Simulation summary

r2SCAN meta-GGA predicts that Al$_{3}$Ge$_{3}$Ni (space group No. 164) has a unit cell volume of 266.8 Å³ and a number of atoms in the cell of 14.
MACE-MPA-0 (machine-learned potential) gives Al$_{8}$NbTi$_{3}$ (space group No. 8) a unit cell volume of 380.2 Å³ and a number of formula units Z of 2.
PET-MAD-S 1.6 (machine-learned potential) predicts that TlSe-type indium monotelluride has a unit cell volume (16 atoms) of 530.6 Å³.
DFT (PBEsol) predicts that Mg$_{4}$SbSr (space group No. 63) has a unit cell volume of 621.8 Å³ and a number of atoms in the cell of 24.
DFT (PBE) predicts that ordered Si$_{0.3}$Ge$_{0.7}$ (space group No. 8) has a unit cell volume (20 atoms) of 455.8 Å³.
r2SCAN meta-GGA predicts that AuHf$_{5}$ (space group No. 123) has a unit cell volume of 128.2 Å³ and a number of atoms in the cell of 6.
PBE+U+D4 predicts that AuCuO$_{2}$Tl$_{2}$ (space group No. 12) (remark: doubtful: it relaxed to a cell whose proportions differ from the given one's by over 8%) has a unit cell volume of 257.0 Å³ and a number of atoms in the cell of 12.
r2SCAN+rVV10 gives AlGe$_{4}$Ni$_{3}$Y$_{2}$ (space group No. 115) a unit cell volume of 161.6 Å³, a number of formula units Z of 1 and a volume per atom of 16.16 Å³.
r2SCAN meta-GGA predicts that K$_{2}$Rb$_{2}$SSe (space group No. 99) has a unit cell volume of 217.0 Å³ and a number of atoms in the cell of 6.
MACE-MPA-0 (machine-learned potential) predicts that Si$_{4}$TiZr (space group No. 6) has a unit cell volume of 93.14 Å³ and a number of formula units Z of 1.
r2SCAN+U+rVV10 predicts that Br$_{6}$Co$_{2}$Cu (space group No. 15) has a unit cell volume (36 atoms) of 1000 Å³.
WC gives HfPd2 (space group I4/mmm) a unit cell volume of 99.68 Å³ and a number of atoms in the cell of 6.
DFT (PBE) predicts that AlBeCrO$_{4}$ (space group No. 12) has a unit cell volume (Z = 4) of 248.9 Å³.
PET-MAD-S 1.6+D3(BJ) (machine-learned potential) gives MgAt2 (space group P42/nmc) a unit cell volume of 252.2 Å³, a number of formula units Z of 2 and a volume per atom of 42.04 Å³.
r2SCAN meta-GGA gives CoCu$_{5}$ (space group No. 12) a unit cell volume (Z = 2) of 138.1 Å³ and a volume per atom of 11.51 Å³.
r2SCAN+U+rVV10 predicts that O$_{6}$TiW$_{2}$ (space group No. 136) has a unit cell volume (Z = 2) of 201.4 Å³.
SCAN+rVV10 gives GeIr$_{2}$Pb (space group No. 187) a unit cell volume (Z = 1) of 72.21 Å³ and a volume per atom of 18.05 Å³.
r2SCAN meta-GGA predicts that Cu$_{6}$NbTaTe$_{8}$ (space group No. 115) has a unit cell volume of 423.5 Å³ and a number of atoms in the cell of 16.
DFT (PBE) gives BLiO$_{8}$S$_{2}$ (space group No. 5) a unit cell volume (24 atoms) of 296.4 Å³.
PET-OMAD-S (machine-learned potential) predicts that BIn$_{2}$PSb$_{2}$ (space group No. 156) has a unit cell volume (6 atoms) of 152.9 Å³ and a volume per atom of 25.49 Å³.
DFT (PBEsol) gives Ta2AlC (space group R3m) a unit cell volume (hexagonal axes) of 169.4 Å³ and a number of formula units Z of 3.
AM05 gives Mg$_{2}$O$_{6}$SiTi (space group No. 8) a unit cell volume of 219.7 Å³ and a number of atoms in the cell of 20.
WC predicts that CGe$_{5}$ (space group No. 156) has a unit cell volume (6 atoms) of 115.6 Å³.
HSE06 hybrid DFT predicts that niobium monotelluride (space group No. 187) has a unit cell volume of 42.14 Å³ and a number of formula units Z of 1.